DFT results

hexagonal bismuth(III) fluoride (space group P6₃cm) / rev-vdW-DF2 / magnetic moment: 0.0 μB/atom